{"formula": "Cu4Sn3", "sg": "R-3m", "xc": "r²SCAN", "density [g/cm³]": 7.77, "cohesive energy [eV/atom]": 3.45, "states at Fermi level [per eV per atom]": 0.336}
{"formula": "Ir₃FeBa₂O₁₂", "sg": "R-3m", "xc": "r²SCAN", "bulk over shear modulus": 1.70, "longitudinal sound speed [km/s]": 5.41, "transverse sound speed [km/s]": 3.11, "mean sound speed [km/s]": 3.45, "Debye temperature [K]": 433, "minimum lattice thermal conductivity [W/(m K)]": 1.1}
{"formula": "Al₄RhIr₂Ca", "sg": "R-3m", "xc": "PBEsol", "volume [Å³ per atom]": 16.4}
{"formula": "CrInO₄", "sg": "Cmcm", "xc": "r2SCAN+U shifted to the HSE06 gap", "computed onset above band gap [eV]": 0.02, "onset of direct absorption at 10 per μm [eV]": 3.61, "direct absorption at 589 nm [per μm]": 0.00, "efficiency of an ideal solar cell 0.5 μm thick by direct absorption [%]": 8.1}
{"formula": "AlLa₂CaO", "sg": "P4/mmm", "xc": "r²SCAN", "elastic constant (C11) [GPa]": 133, "elastic constant (C12) [GPa]": 29.9, "elastic constant (C13) [GPa]": 40.7, "elastic constant (C33) [GPa]": 101, "elastic constant (C44) [GPa]": 47.1, "elastic constant (C66) [GPa]": 31.0}
{"formula": "TlAgSe", "sg": "Pnma", "case": "-0.8% biaxial strain in the (010) plane", "xc": "HSE06", "computed smallest direct gap [eV]": 1.198, "energy relative to the unstrained cell [meV/atom]": 0.447, "mean in-plane stress, positive in tension [GPa]": -0.379}
{"formula": "AgCu₂Y₂", "sg": "Cmmm", "xc": "r²SCAN", "formation energy [eV per atom]": -0.27}
{"formula": "LiPtBi", "sg": "F-43m", "xc": "MS2", "volume [Å³ per atom]": 20.7}
{"formula": "wurtzite GaN", "sg": "P6₃mc", "case": "calcium at the gallium position neighboring calcium at the gallium position", "xc": "r²SCAN", "binding energy (positive if they attract) (Ca_Ga(-1) + Ca_Ga(0) → Ca_Ga–Ca_Ga(-1)) [eV]": 0.05, "binding energy (positive if they attract) (Ca_Ga(-1) + Ca_Ga(-1) → Ca_Ga–Ca_Ga(-2)) [eV]": -0.57}
{"formula": "Cd₂Ru", "sg": "P4/mmm", "case": "on the lattice of RuIn2", "xc": "r²SCAN", "lowest optical phonon at the zone centre (negative if imaginary) [cm⁻¹]": 71.46}
{"formula": "Na3Tm2InSe6", "sg": "C2/m", "case": "N on Se's site, site 4i at 0.25 0 0.73", "xc": "HSE06", "remark": "further charges may be stable; 4f levels left out", "transition level above valence band (+1/-1) [eV]": 0.50, "transition level below conduction band (+1/-1) [eV]": 1.71}
{"formula": "Pd3Pb2Sb", "sg": "P63/mmc", "xc": "r2SCAN+rVV10", "bulk modulus [GPa]": 108}
{"formula": "HgCd(SCN)4", "sg": "I-4", "xc": "r²SCAN", "bulk modulus [GPa]": 9}
{"formula": "PbAgNa₂F₆", "sg": "R3", "xc": "r²SCAN", "colour CIELAB (L*)": 12, "colour CIELAB (a*)": 5, "colour CIELAB (b*)": -20, "colour CIELAB (C*)": 20}
{"formula": "Ba2CoZnO2S2", "sg": "P3m1", "case": "+1.2% biaxial strain in the (0001) plane", "xc": "MACE-MPA-0 (machine-learned potential)", "volume [Å³ per atom]": 22.3}
{"formula": "Ag₃Pt", "sg": "P-6m2", "xc": "r²SCAN", "states at the Fermi level per eV per atom of its element (Pt 5d)": 0.58, "states at the Fermi level per eV per atom of its element (Ag 4d)": 0.037}
{"formula": "Ba2GeP2", "sg": "P21/c", "case": "self-trapped electron", "xc": "r2SCAN+rVV10", "remark": "no self-trapped carrier was found", "trapping energy [eV]": 0.00}
{"formula": "AlGaCu₂Se₄", "sg": "I-4", "xc": "r2SCAN with spin–orbit coupling", "remark": "The undoped crystal's own electrons and holes change the coefficient by 10 μV/K or more up to 10¹⁸ per cm³ at 900 K, and the second set's often at heavier doping and lower temperature too. Those values hang on the gap, and on giving electrons and holes the same relaxation time. r2SCAN usually makes a gap too narrow. HSE06 gives these bands a gap of 1.73 eV", "undoped conductivity over relaxation time (600 K) [×10¹⁸ per Ω m s]": 0.00035, "undoped conductivity over relaxation time (900 K) [×10¹⁸ per Ω m s]": 0.017}
{"formula": "CuMo₃", "sg": "P2/m", "xc": "r²SCAN", "lowest optical phonon at the zone centre (negative if imaginary) [cm⁻¹]": 69.55}
{"formula": "Sc2Ti2N3", "sg": "C2/m", "xc": "r²SCAN", "superconducting gap [meV]": 0.025, "gap spread [%]": 190, "London penetration depth [nm]": 86, "coherence length [nm]": 1800, "Sommerfeld coefficient with phonon enhancement [mJ/(K² mol of formula units)]": 9.0, "states of both spins at Fermi level [per eV per atom]": 0.41}
{"formula": "Mn₁₅O₂₀Br₆", "sg": "Fm-3m", "xc": "r2SCAN+U", "shear modulus [GPa]": 60.4, "Young's modulus [GPa]": 157, "Poisson ratio": 0.30, "density [g/cm³]": 4.83, "hydrostatic bulk modulus [GPa]": 129, "universal anisotropy index": 0.01}
{"formula": "SnSm₂S₅", "sg": "Pbam", "case": "at 600 K", "xc": "r²SCAN", "cubic forces at classical thermal displacements percent of harmonic": 24, "four phonon percent of heat carrying phonons scattering": 9, "tunnelling percent of conductivity": 15}
{"formula": "AgB₂PO₆", "sg": "C2/c", "xc": "r2SCAN+rVV10", "field gradient Vzz (P) [×10²¹ V/m²]": -6.09, "field gradient's asymmetry (P)": 0.88}
{"formula": "Hf2CuP", "sg": "P21/m", "xc": "r²SCAN", "elastic constant (C11) [GPa]": 309, "elastic constant (C12) [GPa]": 105, "elastic constant (C13) [GPa]": 92.8, "elastic constant (C22) [GPa]": 291, "elastic constant (C23) [GPa]": 124, "elastic constant (C33) [GPa]": 255}